At the r2SCAN meta-GGA level, the 119Sn Mössbauer spectrum of CrMn6SnN2 (P4/mmm) shows an isomer shift against CaSnO3 or SnO2 (Sn) of 1.75 mm/s, a quadrupole splitting (Sn) of 0.52 mm/s, a field gradient Vzz (Sn) of -5.97 ×10²¹ V/m² and a field gradient's asymmetry (Sn) of 0.59. According to r2SCAN meta-GGA, Sn-119 Mossbauer data on CaPd2Sn (R-3m) has an isomer shift against CaSnO3 or SnO2 (Sn) of 1.65 mm/s, a quadrupole splitting (Sn) of -1.77 mm/s, a field gradient Vzz (Sn) of 21.3 ×10²¹ V/m² and a field gradient's asymmetry (Sn) of 0.00.